DFT results

We ran r2SCAN meta-GGA on Ti6MnCo5 (Immm) and found that its elastic constant C11 is 279 GPa, its elastic constant C12 is 97.2 GPa, its elastic constant C13 is 108 GPa, its elastic constant C22 is 284 GPa, its elastic constant C23 is 97.7 GPa and its elastic constant C33 is 278 GPa. We ran r2SCAN meta-GGA on tetragonal AuGa4La2Pt3 (P-4m2, no. 115) and found that its elastic constant C11 is 164 GPa, its elastic constant C12 is 77.1 GPa, its elastic constant C13 is 117 GPa, its elastic constant C33 is 152 GPa, its elastic constant C44 is 34.4 GPa and its elastic constant C66 is 3.7 GPa. When Fe7(AsO4)6 (P-1) is calculated with r2SCAN+U, the elastic constant C44 is 43.0 GPa, the elastic constant C55 is 45.3 GPa, the elastic constant C66 is 43.8 GPa, the elastic constant C14 is -8.0 GPa, the elastic constant C15 is -12.2 GPa and the elastic constant C16 is -2.0 GPa. We ran r2SCAN+U on FeCr2O4 (Cmcm) and found that its elastic constant C44 is 82.2 GPa, its elastic constant C55 is 46.7 GPa and its elastic constant C66 is 109 GPa.